Calculated properties

We ran LDA on KNbSiO5 (P41) and found that its unit cell volume (32 atoms) is 466.2 Å³.
When langasite-type Pb3Mn3(TeO6)(PO4)2 is calculated with r2SCAN, the unit cell volume (23 atoms) is 334.9 Å³.
We ran PBEsol on In5AlSbPAs4 (Pm) and found that its unit cell volume (Z = 1) is 338.8 Å³ and its volume per atom is 28.23 Å³.
When C7H4BrN3O2 (P21/c) is calculated with r²SCAN+rVV10, the unit cell volume (68 atoms) is 785.4 Å³.
We ran r2SCAN on GeSi2N2 (Cmc21) and found that its unit cell volume is 285.2 Å³, its number of atoms in the cell is 20 and its volume per atom is 14.26 Å³.
We ran PET-OMAD-S (machine-learned potential) on GaAl4BAs6 (P3m1) and found that its unit cell volume (12 atoms) is 255.7 Å³.
When copper selenophosphate (I-42m) is calculated with LDA, the unit cell volume (16 atoms) is 311.9 Å³.
When Ca2TiPbO6 (Fm-3m) is calculated with LAK, the unit cell volume (Z = 4) is 535.0 Å³.